r²SCAN+rVV10 predicts that the (110) surface of InGa7Sb8 in F-43m (ending in InGa3Sb4 over Ga4Sb4, from the bulk band edges) has a surface electron affinity of 4.36 eV. r²SCAN+rVV10 shifted to the HSE06 gap predicts that PbCs4O4 in P21/c has an onset of direct absorption at 1 per μm of 3.58 eV, a calculated onset above band gap of 0.20 eV, an onset of direct absorption at 10 per μm of 3.94 eV, a direct absorption at 589 nm of 0.00 per μm and an efficiency of an ideal solar cell 0.5 μm thick by direct absorption of 0.9 %.